Calculations on L12 AgAu₃ with DFT-PBEsol yield a unit cell volume of 67.42 Å³ and a number of formula units Z of 1.

Calculations on AsIn₃P₂ (C222, no. 21) with DFT-PBEsol yield a unit cell volume (24 atoms) of 630.7 Å³.

Calculations on V2W8Mo2O35 (P1) with r2SCAN+rVV10 yield a unit cell volume of 616.6 Å³ and a number of atoms in the cell of 47.

Calculations on Co₂GeMn (Fm3̄m, no. 225) with PET-OMat-S (machine-learned potential) yield a unit cell volume (Z = 4) of 188.7 Å³.

With DFT-PBEsol, we obtain for Sc5Co2 (C2/c) a unit cell volume (28 atoms) of 530.7 Å³.

With DFT-PBEsol, we obtain for chalcopyrite AgInS2 (I-42d) a unit cell volume (Z = 4) of 381.1 Å³.

With PET-OMAD-S (machine-learned potential), we obtain for Be₂Mg₂SSe₃ (P3m1, no. 156) a unit cell volume of 163.7 Å³, a number of formula units Z of 1 and a volume per atom of 20.46 Å³.

Calculations on Cu₃Ir (I4/mmm, no. 139) with DFT-r2SCAN yield a unit cell volume of 98.23 Å³, a number of atoms in the cell of 8 and a volume per atom of 12.28 Å³.